{"formula": "orthorhombic Fr2LiBr3", "sg": "Cmcm", "xc": "r²SCAN+rVV10", "hole eff. mass (c direction) [m0]": 1.0, "hole effective mass along the a axis [m0]": 5.6, "effective hole mass parallel to b [m0]": 28}